Calculated properties

According to DFT-r2SCAN, tetragonal BaPbCu2O4 (space group I4mm) has a magnetic moment of 0.00 μB per formula unit.

According to DFT-r2SCAN, triclinic Sc7HfW12O48 (space group P1) has a magnetic moment of 1.00 μB/formula unit.

At the DFT-r2SCAN level, monoclinic La3BiO6 (space group P21/m) shows a net magnetic moment of 0.00 μB/formula unit.

At the DFT-HSE06 level, monoclinic K2Zn3SnP4 (space group Cm) shows a total magnetic moment of 0.00 μB per formula unit.

At the DFT-r2SCAN level, NiPd6Sb (space group C2/m) shows a magnetic moment per formula unit of 1.50 μB.

According to DFT-r2SCAN, full-Heusler ScAu2Al has a magnetic moment of 0.00 μB per formula unit.

At the DFT-r2SCAN level, cubic Mn3PF12 (space group Im-3m) (remark: another spin order may be lower) shows a magnetic moment of 14.00 μB/formula unit.

At the vdW-DF-cx level, MnPd (space group Pm-3m) (remark: in its own antiferromagnetic order) shows a total magnetic moment per formula unit of 0.00 μB.

According to DFT-PBE, Y2NHCl2 (space group Ibam) has a total spin moment of 0.00 μB per formula unit.

At the DFT-PBE level, hexagonal Os8IrB (space group P-6m2) shows a magnetic moment of 0.00 μB/formula unit.

At the r2SCAN+rVV10 level, trigonal Na2ZnAc2S5 (space group P3m1) shows a magnetic moment of 0.00 μB/formula unit.

At the DFT-r2SCAN level, SrAg3GaSe4 (space group P-42m) shows a net magnetic moment of 0.00 μB/formula unit.

According to r2SCAN+rVV10, tetragonal LiVCl2F4 (space group I4/mmm) has a total magnetic moment of 0.00 μB per formula unit.

According to r2SCAN+rVV10, trigonal Y3Te2S (space group P-3m1) has a total spin moment of 0.00 μB per formula unit.

At the r2SCAN+rVV10 level, rhombohedral TlTe (space group R3m) shows a magnetic moment of 0.00 μB/formula unit.

At the r2SCAN+D4 level, triclinic Hg5O2I2 (space group P-1) shows a total spin moment of 0.00 μB per formula unit.

According to HSEsol, tetragonal LaMnFeSi2 (space group I-4m2) (remark: other calculations of this phase find no net moment) has a magnetic moment per formula unit of 6.78 μB.

At the r2SCAN+U+rVV10 level, orthorhombic NaIn2VCl6 (space group Pnnm) shows a magnetic moment per formula unit of 0.00 μB.

According to DFT-r2SCAN, monoclinic MoSi3 (space group P21/m) has a net moment of 0.00 μB/formula unit.

At the DFT-r2SCAN level, monoclinic MoRh2Cu (space group P2/m) shows a net magnetic moment of 0.00 μB/formula unit.

According to DFT-PBEsol, tetragonal Th4HfGe3 (space group I4/mcm) has a total magnetic moment of 0.00 μB per formula unit.

According to r2SCAN+rVV10, rhombohedral Sn2Ge3Te3SeS (space group R3m) has a net magnetisation per formula unit of 0.00 μ_B.

According to WC, rhombohedral NiFe (space group R-3m) has a net moment per formula unit of 3.19 μB.

At the DFT-HSE06 level, Tl2TiF6 (space group R-3m) shows a total spin moment of 0.00 μB per formula unit.

According to r2SCAN+rVV10, triclinic Mn2VTe5 (space group P-1) has a net moment per formula unit of 9.14 μB.

At the HSE06+D3 level, rhombohedral YGaTe2 (space group R-3m) shows a magnetic moment of 0.00 μB/formula unit.

According to DFT-r2SCAN, orthorhombic RbCdHfF7 (space group Cmcm) has a total spin moment of 0.00 μB per formula unit.

According to r2SCAN+U, orthorhombic BaEr2CoO5 (space group Immm) (remark: 4f moments left out) has a total magnetic moment of 0.00 μB/formula unit.

At the r2SCAN+U+rVV10 level, monoclinic Bi2NiHfO6 (space group P21/m) shows a magnetic moment of 0.00 μB per formula unit.

At the DFT-r2SCAN level, orthorhombic Y2CuSi3 (space group Imm2) shows a net moment of 0.00 μB/formula unit.

At the DFT-r2SCAN level, rhombohedral Ca6La2NiMn3Ge4O24 (space group R-3) shows a net moment per formula unit of 11.00 μB.

According to DFT-PBE, orthorhombic La2CoPtSi2 (space group Pmmn) has a net magnetic moment of 0.04 μB per formula unit.